1. Sc2RuSi2 [C2/m]: r2SCAN meta-GGA EFG V_zz (Ru) 4.41 ×10²¹ V/m², asymmetry parameter η of the Ru EFG tensor 0.68, abs(C_Q) for Ru 49.0 MHz, highest pure quadrupole resonance frequency of ruthenium 13.7 MHz
2. Sr2SnS4(100) (Ama2)/manganese dioxide (100) (P4_2/mnm): r²SCAN+rVV10 interfacial work of separation 0.484 J/m2, shortest nearest-neighbor distance across the interface 2.39 Å, interface dipole -2.49 eV
3. CoNiZnGa5 [Pmn21]: r²SCAN+rVV10 net magnetic moment μ 0.00 μ_B/atom
4. CoMnTaTi [F-43m]: r2SCAN meta-GGA Ti-3d N(E_F) per eV per Ti atom 0.49, Ta-5d N(E_F) per eV per Ta atom 0.46, Mn-3d N(E_F) per eV per Mn atom 0.38, Co-3d N(E_F) per eV per Co atom 0.30